DFT results

Calculations on Nb on Zr's site in SrZrO3 (space group Pnma) with DD-RSH-CAM yield a full width at half maximum of the emission band at 300 K for hole capture at charge 0 of 0.76 eV. With r2SCAN with HSE06 band edges, we obtain for the sodium interstitial in α-quartz SiO$_2$ (space group No. 154) (remark: further charges may be stable) a full width at half maximum of the emission band at 300 K for hole capture at charge 0 of 1.16 eV.